Pmc21 AlInN2(100) [wurtzite (11-20)] on P63mc InN(10-10)
functional: r²SCAN+rVV10
W_sep: 1.78 J/m2
minimum distance across the interface d_min: 1.91 angstrom
interface dipole potential step ΔV: 0.0571 eV

a-Se₅₂Ge₄₀Te₈
functional: r²SCAN+rVV10
remark: a learned potential made the glass; its conductivities tend to be high
glass-limit thermal conductivity at 300 K from Cahill's formula: 0.31 W/(m K)
Cahill-Pohl minimum thermal conductivity at high temperature: 0.31 W/(m K)
vL: 2.49 km s⁻¹
shear-wave velocity VS: 1.38 km s⁻¹

NbTaW2Si2 (space group Fmm2), on the lattice of HfTaW2Si2
functional: r2SCAN meta-GGA
average nearest-neighbor distance: 2.583 angstrom
average distance from the Nb site to its 15 nearest neighbors: 2.990 angstrom

BaAs₂ (space group Pc), Sn atom occupying an As lattice site (Sn_As), site 2a at 0.9 0.35 0.71, in the growth that favours it most
functional: r²SCAN+rVV10 with HSE06 band edges
formation energy (charge -1, Fermi level at VBM): 1.46 eV

Sc5SbSe5 (space group C2/m)
functional: r2SCAN meta-GGA
formation energy from the elements: -1.76 eV atom⁻¹

RbKNiH6 (space group P3m1)
functional: HSE06 hybrid DFT
calculated band-gap energy: 4.29 eV

CsNa₂BiBr₆ (space group R3), +2.4% biaxial strain in the (0001) plane
functional: r²SCAN+D4
static dielectric constant κ: 8.5

Al₂SiTe (space group I-42d), conduction-band electrons
functional: HSE06 with spin–orbit coupling
peak τ-scaled power factor σS²/τ at 300 K: 9.4 ×10¹⁰ W/(m K² s)
peak τ-scaled power factor σS²/τ at 600 K: 26 ×10¹⁰ W/(m K² s)
peak τ-scaled power factor σS²/τ at 900 K: 49 ×10¹⁰ W/(m K² s)

Fe₃Ga₂ (space group R-3m), (10-11) surface plane, 16.7 Å film
functional: EV93
DOS within ~0.2 eV of EF: 0.646 states/eV per atom
spin polarisation of the electronic states near the Fermi level: -32.00 %
maximum local spin moment: 2.629 μ_B

CrS6F2 (space group C2/m)
functional: r²SCAN+rVV10 shifted to the HSE06 gap
calculated onset energy in excess of the band gap Eg: 0.08 eV
optical absorption edge at 10 μm⁻¹ (direct transitions only): 2.69 eV
589 nm absorption coefficient due to k-conserving transitions: 0.00 per μm
ideal solar conversion efficiency of a 0.5 micron thick PV cell without phonon-assisted absorption: 16.6 %

ZnCm₆Si₂S₁₄ (space group P3)
functional: r2SCAN meta-GGA
distance to the convex hull: 0.0 meV atom⁻¹
E_coh per atom: 5.04 eV atom⁻¹
D_calc: 6.84 g/cm^3
M_tot: 0.00 μB per formula unit
formation energy per atom including spin-orbit coupling: -1.763 eV atom⁻¹

Y₆B (space group R-3m)
functional: r2SCAN meta-GGA
D_calc: 4.22 g/cm^3
energy above the convex hull of competing phases: 152 meV atom⁻¹
E_coh per atom: 4.40 eV atom⁻¹
N(EF): 0.63 per eV per atom